Computed values

formula, symmetry, system, method, result
Co2Hf3In3, P-62m, -, r²SCAN, quadrupole coupling size (Co) 37.7 MHz; highest NQR line (Co) 8.08 MHz; field gradient Vzz (In) -9.09 ×10²¹ V/m²; field gradient's asymmetry (In) 0.62; quadrupole coupling size (In) 170 MHz; highest NQR line (In) 27.4 MHz
C3H5N7O5, P21, -, r²SCAN+rVV10, mean Bader charge (C) 1.39 e; mean Bader charge (H) 0.43 e; mean Bader charge (O) -0.67 e; mean Bader charge (N) -0.43 e
lanthanum zirconate, Cmc21, electrons, r²SCAN + SOC, Seebeck coefficient at 300 K (doping 1e+18 per cm³) -582 μV/K; Seebeck coefficient at 300 K (doping 1e+19 per cm³) -385 μV/K; Seebeck coefficient at 300 K (doping 1e+20 per cm³) -195 μV/K; Seebeck coefficient at 300 K (doping 1e+21 per cm³) -33 μV/K
TiC, Fm-3m, "B migration by the vacancy mechanism, rock-salt, on C's site, paired with a vacancy of C", r²SCAN, migration barrier (in all three dimensions) 2.35 eV; top of the highest hop in which the guest moves 2.32 eV
OScY3, Pm-3m, -, r²SCAN, unscreened plasma energy of free electrons 2.42 eV; lowest plasmon 8.03 eV; sunlight absorbed by an opaque piece 46 %; daylight through a 10 nm film 32 %; mean interband ε2 from 800 to 2500 nm 30
Al3Rh2, P-3m1, -, PBEsol+DMFT, largest lasting moment of a d shell in the paramagnet 0.029 μB; largest instantaneous moment of a d shell 1.095 μB; mass enhancement of the quasiparticles 1.044
CoSc2Zr, Pnma, -, r²SCAN, energy of formation -0.1 eV/atom
CrSi2V5, P-4m2, -, r²SCAN, volume 13 Å³/atom